Simulation summary

Within r2SCAN, PdPtAg14 (space group Amm2) is found to have a ρλ along the worst axis of 12.5 ×10⁻¹⁶ Ω m². V2HgZnO7 (space group C2/m) (C2 site ordering, fraction of unlike pairs = 67%) was studied in r2SCAN, where its cell volume per atom equals 13.3 Å^3/atom. Within r2SCAN+rVV10, ordered GeSe0.75S0.25 (space group P-1) (at a temperature of 300 K) is found to have a median mean free path (MFP) of heat-conducting phonons of 36 nm, a median group velocity v_g of the heat carriers of 1.8 km/s and a median lifetime of the phonons responsible for heat conduction of 18 ps. Zr4CrCa23O32 (space group P2/m) was studied in r2SCAN0, where its calculated VBM–CBM gap equals 4.45 eV. PuLiCs2I5 (space group Cmc21) was studied in r2SCAN+U, where its mean Cs Bader volume equals 41.8 Å³, its mean Li Bader volume equals 4.4 Å³, its mean Pu Bader volume equals 26.9 Å³ and its mean I Bader volume equals 59.5 Å³. Within r2SCAN, Au3Ag3Cu2 (space group Immm) is found to have a N_3d(E_F) of Cu in states/(eV·Cu atom) of 0.096, a N_4d(E_F) of Ag in states/(eV·Ag atom) of 0.048 and a N_5d(E_F) of Au in states/(eV·Au atom) of 0.069. WCaS4 (space group I41/a) was studied in PET-MAD-S 1.6 (machine-learned potential) (remark: without LO-TO splitting), where its highest Γ-point phonon frequency equals 471 cm-1. Within r2SCAN, Sn3Sc10Sb3 (space group P-62m) is found to have a shear modulus μ of 51.2 GPa, a modulus of elasticity in tension of 126 GPa, a ν of 0.23, a crystallographic density D_x of 5.26 g cm⁻³, a bulk modulus of 78.2 GPa and a universal anisotropy index (5G_V/G_R + K_V/K_R − 6) of 0.04. ScYSe3 (space group R3) (at a temperature of 600 K) was studied in r2SCAN+rVV10, where its median mean free path (MFP) of heat-conducting phonons equals 26 nm, its median group velocity v_g of the heat carriers equals 2.4 km/s and its median lifetime of the phonons responsible for heat conduction equals 9.3 ps. Within r2SCAN, SrGd2F8 (space group C2/m) is found to have an effective mass of holes at 9° to the a-axis of 3.4 mₑ, a hole mass along the b-axis of 5.5 mₑ and a m_h* (9° from c*) of 29 mₑ. Within r2SCAN with HSE06's shift, amorphous As35Te53S12 (remark: a learned potential made the glass) is found to have a n (λ = 1550 nm) of 4.117. Within r2SCAN + SOC, conduction-band electrons in Y4N2Te2Se (space group C2/m) (remark: The undoped crystal's own electrons and holes change the coefficient by 10 μV/K or more up to 10¹⁸ per cm³ at 600 K and up to 10¹⁹ at 900 K, and the second set's often at heavier doping and lower temperature too. Those values hang on the gap, and on giving electrons and holes the same relaxation time. r2SCAN usually makes a gap too narrow. HSE06 gives these bands a gap of 1.05 eV) is found to have a Seebeck coefficient at 600 K and a carrier concentration of 1e+18 cm⁻³ of -600 uV/K, a Seebeck coefficient at 600 K and a carrier concentration of 1e+19 cm⁻³ of -428 uV/K, a Seebeck coefficient at 600 K and a carrier concentration of 1e+20 cm⁻³ of -238 uV/K and a Seebeck coefficient at 600 K and a carrier concentration of 1e+21 cm⁻³ of -55 uV/K. The (100) surface of GeO2 (space group Pnma) (7.2 Å film) was studied in HSE06, where its calculated VBM–CBM gap equals 4.06 eV. As measured, bulk GeO2 (rutile, P42/mnm) has an optical gap of 5.35 eV (direct-allowed transition). Mg14YSb (space group Amm2) was studied in r2SCAN, where its mean Bader charge on antimony atoms equals -2.51 e. Within r2SCAN+rVV10, VAgBaTe3 (space group P21/m) is found to have a number of electrons in occupied 4d states per Ag atom of 9.9, a band center ε_4d − E_F of occupied Ag states of -4.58 eV, a number of electrons in occupied 5p states per Ba atom of 6.0, a band center ε_5p − E_F of occupied Ba states of -13.60 eV, a number of electrons in occupied 3d states per V atom of 3.7 and a band center ε_3d − E_F of occupied V states of -1.43 eV. Within PET-OMAD-S+D3(BJ) (machine-learned potential), Y3Ga3In2N8 (space group P2/m) (remark: without LO-TO splitting) is found to have a highest Γ-point phonon frequency of 651 cm-1. Within optPBE-vdW, Al3Cd4MgBa2 (space group P-4m2) is found to have an average DOS within approximately ±0.2 eV of the Fermi level of 0.613 states/eV per atom. Within r2SCAN+rVV10 with HSE06 band edges, a Sr dopant on an Ag site in Al2CuAgTe4 (space group I-42m) (under the most favorable growth conditions for the defect) is found to have a formation energy at the VBM for charge state +1 of 1.56 eV, a formation energy at the VBM for charge state 0 of 3.02 eV and a formation energy at the VBM for charge state -1 of 4.72 eV. Within r2SCAN+rVV10 shifted to the HSE06 gap, C16H15IN2 (space group P-1) is found to have a calculated energy difference ΔE (absorption onset minus band gap) of 0.04 eV, a direct optical absorption onset E_onset at 10 μm⁻¹ of 2.52 eV, a coefficient of direct absorption for 589 nm light of 0.00 per μm and a theoretical maximum power conversion efficiency of a 0.5 μm thick solar cell from direct absorption of 12.7 %. BaCaRh4 (space group F-43m) was studied in r2SCAN, where its shear modulus μ equals 33.0 GPa, its modulus of elasticity in tension equals 90.4 GPa, its ν equals 0.37, its crystallographic density D_x equals 8.60 g cm⁻³, its bulk modulus equals 117 GPa and its universal anisotropy index (5G_V/G_R + K_V/K_R − 6) equals 0.04. neptunium(VI) oxide (space group I4/mcm) was studied in r2SCAN+U, where its mean Bader charge on neptunium atoms equals 2.93 e and its mean Bader charge on oxygen atoms equals -0.98 e. A vacancy–Si defect pair (V_As–Si_As) in cubic boron monoarsenide was studied in HSE06 (remark: Si_As–v_As(0) can rearrange into a lower defect; Si_As–v_As(-1) can rearrange into a lower defect), where its (0/1-) acceptor level above the valence band equals 1.17 eV and its (0/1-) acceptor level below the conduction band equals 0.66 eV. Within r2SCAN, TaMo3 (space group Imma) is found to have an elastic modulus c11 of 473 GPa, an elastic modulus c12 of 151 GPa, an elastic modulus c13 of 149 GPa, an elastic modulus c22 of 410 GPa, an elastic modulus c23 of 212 GPa and an elastic modulus c33 of 409 GPa. Be on Ge's site in Ag2BeGeS4 (space group I-4) (in the growth that favours it most) was studied in r2SCAN with HSE06 band edges (remark: further charges may be stable), where its formation energy at the VBM for charge state +2 equals 2.39 eV, its formation energy at the VBM for charge state 0 equals 1.96 eV and its formation energy at the VBM for charge state -2 equals 3.62 eV.